Calculated properties

With DFT-r2SCAN, we obtain for Sr$_{8}$Pd$_{3}$Pt$_{2}$ (Cmmm) a real permittivity ε′ at 633 nm of -7.4 and an optical dielectric constant (imaginary part, 633 nm) of 13.
Calculations on the CaNbF$_{7}$ (010) surface (P2$_{1}$/m) (terminated by F over F and CaNbF$_{3}$) with DFT-r2SCAN yield a surface formation energy of 0.2 J/m².
With r2SCAN+rVV10, we obtain for cubic TaN(100) deposited on Ga$_{2}$S$_{3}$(010) (remark: this method failed a lab check: work of separation) an interface separation energy of 1.24 J/m².
With r2SCAN with HSE06 band edges, we obtain for a vacant silver site (VAg) in AgCd$_{2}$AlS$_{4}$ (I$\bar{4}$2m) (remark: further charges may be stable) a (0/+) charge transition level above the VBM of 0.08 eV, a (0/+) charge transition level below the CBM of 2.39 eV, a (-/0) charge transition level above the VBM of 0.23 eV and a (-/0) charge transition level below the CBM of 2.24 eV.